Calculated properties

compound	symmetry	method	remark	ΔE_mix vs. Fm-3m ScS and Fm-3m ScP [meV per atom]
tetragonal Sc₂PS	P4/mmm	r2SCAN	doubtful	-54.73